Simulation summary

TaPd2Ni in P4/mmm, -3.6% biaxial strain in the (001) plane, other dimensions held / WC / net magnetic moment μ 0.00 μ_B/atom
half-Heusler ScPdSb, Te atom occupying a Sb lattice site / r2SCAN with HSE06 band edges (remark: further charges may be stable) / (+1/0) level relative to the valence band maximum 0.44 eV / (+1/0) level's depth below the conduction band minimum 0.03 eV
L12 Fe3Pt in Pm-3m / BEEF-vdW / computed energy gap 0.00 eV
Ba2VSe4 in P21/m, calculated at 600 K / r2SCAN+rVV10 / lattice contribution to the thermal conductivity parallel to a 0.51 W m-1 K-1 / κ_lat (b axis) 0.57 W m-1 K-1 / lattice part of the thermal conductivity along c 0.61 W m-1 K-1
TiGe2O6 in C2/c / r2SCAN / formation energy per atom -2.27 eV atom⁻¹
In4Te3 (tetraindium tritelluride) in Pnnm / r2SCAN and r2SCAN+rVV10 / ε_inf 17.0 / ε_0 − ε_∞ 14.1 / optical index n 4.12 / birefringence δ 0.425 / sub-gap reflectivity R 0.372 / electronic contribution to the polarizability 45.2 Å³ per formula unit
CuC4ONH7Cl in C2/m, electrons / r2SCAN + spin-orbit coupling / largest ratio of power factor to scattering time at 300 K 7.8 ×10¹⁰ W/(m K² s) / largest ratio of power factor to scattering time at 600 K 11 ×10¹⁰ W/(m K² s) / largest ratio of power factor to scattering time at 900 K 11 ×10¹⁰ W/(m K² s)
TiPd2Cu in I4/mmm, at the lattice parameters of HfPd2Cu / r2SCAN / phonon-limited basal-plane resistivity at 300 K 18.72 μΩ cm / c-axis electron-phonon resistivity at 300 K 12.51 μΩ cm / electron-phonon coupling constant λ 0.210 / electronic MFP λ_e (T = 300 K) 8.974 nm